Computed values

Task: estimate the r²SCAN with HSE06 band edges result for the Ni3Ge/AlSb(001) metal-semiconductor junction (remark: this method failed its lab check).
Answer: Schottky barrier Φn 0.91 eV and Schottky barrier Φp 0.66 eV

Task: estimate the r²SCAN+rVV10 with HSE06 band edges result for a LaMg2(110) contact on Dy2O3(110) (remark: this method failed a lab check: a barrier's change between two metals on one substrate; 4f levels left out).
Answer: Schottky barrier Φn 0.80 eV and Schottky barrier Φp 4.69 eV

Q: What does r²SCAN+rVV10 with HSE06 band edges give for the In(101)–1L-PdS2 interface (remark: this method failed a lab check: a barrier's change between two contacts, against spectra)?
A: The Schottky barrier Φn is 0.442 eV and the Schottky barrier Φp is 1.79 eV.

Task: estimate the r²SCAN+rVV10 with HSE06 band edges result for Ag(001) on WO3(−101) (monoclinic tungsten trioxide structure).
Answer: Schottky barrier Φn 0.0543 eV

Task: estimate the r²SCAN with HSE06 band edges result for the Ta5Si3/Si(001) metal-semiconductor junction.
Answer: Schottky barrier Φn 0.471 eV and Schottky barrier Φp 0.648 eV

Task: estimate the r²SCAN with HSE06 band edges result for Fe on InAs(001) (remark: this method failed a lab check: a barrier's change between two contacts on one III–V crystal; this method failed a lab check: a barrier's change between two nitrides or other such compounds on Si or Ge).
Answer: Schottky barrier Φn -0.31 eV and Schottky barrier Φp 0.56 eV

Task: estimate the r²SCAN with HSE06 band edges result for the PtSi/ZnS(110) metal-semiconductor junction (remark: this method failed a lab check: a barrier's change between two contacts on one III–V crystal; this method failed a lab check: a barrier's change between two nitrides or other such compounds on Si or Ge).
Answer: Schottky barrier Φn 1.71 eV and Schottky barrier Φp 1.64 eV

Q: What does r²SCAN with HSE06 band edges give for the Ti3Au/Si(001) metal-semiconductor junction (remark: this method failed its lab check)?
A: The Schottky barrier Φn is 0.30 eV and the Schottky barrier Φp is 0.82 eV.